Calculated properties

At the r2SCAN level, CuAu6Al3 (P2_1/m, #11) shows an E_hull of 64 meV per atom, a cohesive energy Ec of 3.76 eV/atom, a density of states at the Fermi level of 0.26 per eV per atom, a band-structure Sommerfeld coefficient γ_band of 6.1 mJ/(mol K²), a crystal density of 12.74 g/cm^3 and a heat of formation with spin-orbit effects included of -0.255 eV/atom.

At the r2SCAN level, CoNi2Ir (I-4m2, #119) shows an E_hull of 14 meV per atom, a cohesive energy Ec of 5.30 eV/atom, a density of states at the Fermi level of 0.83 per eV per atom, a band-structure Sommerfeld coefficient γ_band of 7.84 mJ/(mol K²), a crystal density of 12.99 g/cm^3 and a heat of formation with spin-orbit effects included of -0.012 eV/atom.

According to r2SCAN, Ga3Al (Cmmm, #65) has an E_hull of 126 meV per atom, a cohesive energy Ec of 2.90 eV/atom, a density of states at the Fermi level of 0.36 per eV per atom, a band-structure Sommerfeld coefficient γ_band of 3.44 mJ/(mol K²) and a crystal density of 5.72 g/cm^3.

According to r2SCAN, Mg3Zn2 (P4_2/mnm, #136) has an E_hull of 3 meV per atom, a cohesive energy Ec of 1.71 eV/atom, a density of states at the Fermi level of 0.34 per eV per atom, a band-structure Sommerfeld coefficient γ_band of 3.95 mJ/(mol K²) and a crystal density of 3.62 g/cm^3.

According to r2SCAN, MgNi3B2 (P6_422, #181) has an E_hull of 0.0 meV per atom, a cohesive energy Ec of 5.07 eV/atom, a density of states at the Fermi level of 0.21 per eV per atom, a band-structure Sommerfeld coefficient γ_band of 2.94 mJ/(mol K²) and a crystal density of 6.26 g/cm^3.

At the r2SCAN level, EuCd2 (Imma) shows an E_hull of 0.0 meV per atom, a cohesive energy Ec of 1.82 eV/atom, a density of states at the Fermi level of 0.74 per eV per atom, a band-structure Sommerfeld coefficient γ_band of 5.22 mJ/(mol K²) and a crystal density of 7.62 g/cm^3.

According to r2SCAN, Mg4Ag3Ga5 (P-1, #2) has an E_hull of 75 meV per atom, a cohesive energy Ec of 2.55 eV/atom, a density of states at the Fermi level of 0.28 per eV per atom, a band-structure Sommerfeld coefficient γ_band of 7.9 mJ/(mol K²) and a crystal density of 5.73 g/cm^3.

According to r2SCAN, CaCoP (C2/m, #12) has an E_hull of 144 meV per atom, a cohesive energy Ec of 4.17 eV/atom, a density of states at the Fermi level of 0.43 per eV per atom, a band-structure Sommerfeld coefficient γ_band of 3.00 mJ/(mol K²) and a crystal density of 3.93 g/cm^3.

At the r2SCAN level, BaAu4Zn2 (I4/mmm, #139) shows an E_hull of 106 meV per atom, a cohesive energy Ec of 3.09 eV/atom, a density of states at the Fermi level of 0.24 per eV per atom, a band-structure Sommerfeld coefficient γ_band of 3.99 mJ/(mol K²), a crystal density of 12.47 g/cm^3 and a heat of formation with spin-orbit effects included of -0.415 eV/atom.

At the r2SCAN level, Hf2Pt9In (P4/mmm, #123) shows an E_hull of 0.0 meV per atom, a cohesive energy Ec of 6.47 eV/atom, a density of states at the Fermi level of 0.35 per eV per atom, a band-structure Sommerfeld coefficient γ_band of 9.8 mJ/(mol K²), a crystal density of 19.14 g/cm^3 and a heat of formation with spin-orbit effects included of -0.913 eV/atom.

According to r2SCAN, Sc6AgIn3 (P2_1/m, #11) has an E_hull of 66 meV per atom, a cohesive energy Ec of 3.81 eV/atom, a density of states at the Fermi level of 0.61 per eV per atom, a band-structure Sommerfeld coefficient γ_band of 14.3 mJ/(mol K²) and a crystal density of 5.36 g/cm^3.

At the r2SCAN level, Mo2Pd3Pt2 (C2/m, #12) shows an E_hull of 66 meV per atom, a cohesive energy Ec of 5.15 eV/atom, a density of states at the Fermi level of 0.69 per eV per atom, a band-structure Sommerfeld coefficient γ_band of 11.41 mJ/(mol K²), a crystal density of 14.22 g/cm^3 and a heat of formation with spin-orbit effects included of -0.160 eV/atom.

At the r2SCAN level, Ce6Mg23C (Fm-3m, #225) shows an E_hull of 0.0 meV per atom, a cohesive energy Ec of 2.46 eV/atom, a density of states at the Fermi level of 0.62 per eV per atom, a band-structure Sommerfeld coefficient γ_band of 43.5 mJ/(mol K²) and a crystal density of 3.10 g/cm^3.

At the r2SCAN level, Y3CoAg2 (Cmmm, #65) shows an E_hull of 14 meV per atom, a cohesive energy Ec of 4.04 eV/atom, a density of states at the Fermi level of 0.61 per eV per atom, a band-structure Sommerfeld coefficient γ_band of 8.70 mJ/(mol K²) and a crystal density of 6.67 g/cm^3.

According to r2SCAN+rVV10, KEuGeS4 (P21) has an E_hull of 18 meV per atom, a cohesive energy Ec of 4.13 eV/atom, a density of states at the Fermi level of 0.34 per eV per atom, a band-structure Sommerfeld coefficient γ_band of 5.53 mJ/(mol K²) and a crystal density of 3.64 g/cm^3. In the lab, KEuGeS4 (monoclinic) shows a density of 3.671 g/cm³ (single crystal, 167 K, X-ray density).

At the r2SCAN level, BaAu4Al4 (P4_2/nmc, #137) shows an E_hull of 58 meV per atom, a cohesive energy Ec of 3.92 eV/atom, a density of states at the Fermi level of 0.39 per eV per atom, a band-structure Sommerfeld coefficient γ_band of 8.37 mJ/(mol K²), a crystal density of 9.33 g/cm^3 and a heat of formation with spin-orbit effects included of -0.606 eV/atom.